DFT results

formula	symmetry	method	unit cell volume [Å³]	number of atoms in the cell	volume per atom [Å³]
RbMg2Zn2As3	P-4m2	r2SCAN	192.1	8	24.02